First-principles data

NaLi2N9 (space group C2/m, No. 12)
functional: DD-PBE0
calculated energy gap: 7.09 eV

Zr2LiAu (space group P4/mmm, No. 123)
functional: PBEsol+SOC
density of electronic states g(E) within roughly 0.2 eV on either side of the Fermi level: 0.941 states/eV per atom
⟨vF⟩: 4.024 10⁵ m/s

Cu2HgSiSe4 (space group Pmn21)
functional: r2SCAN meta-GGA
root-mean-square displacement of Cu along one axis at 0 K: 0.054 Å
root-mean-square displacement of Hg along one axis at 0 K: 0.045 Å
root-mean-square displacement of Si along one axis at 0 K: 0.049 Å
root-mean-square displacement of Se along one axis at 0 K: 0.043 Å

ordered Sc0.125Ga0.875N (space group Cm, No. 8), Si(Ga), Wyckoff position 4b at (0.25, 0.25, 0.5), most favourable chemical potential limit for the defect
functional: r²SCAN with HSE06 band edges
defect formation energy at the valence band maximum (q = +1): -2.44 eV
defect formation energy at the valence band maximum (q = 0): 0.92 eV